Computed values

r2SCAN meta-GGA run on Au8YZn2 (C2/m) finished: E_above_hull = 22 meV atom⁻¹, crystal binding energy relative to isolated atoms = 3.49 eV per atom, total DOS at the Fermi energy = 0.21 per eV per atom, band-structure Sommerfeld coefficient γ_band = 5.5 mJ/(mol K²), ρ = 15.31 g/cm³, ΔH_f (incl. SOC) = -0.363 eV per atom
r2SCAN meta-GGA run on B3CrTa (Cmcm) finished: E_above_hull = 13 meV atom⁻¹, crystal binding energy relative to isolated atoms = 6.61 eV per atom, total DOS at the Fermi energy = 0.37 per eV per atom, band-structure Sommerfeld coefficient γ_band = 4.40 mJ/(mol K²), ρ = 9.78 g/cm³, ΔH_f (incl. SOC) = -0.600 eV per atom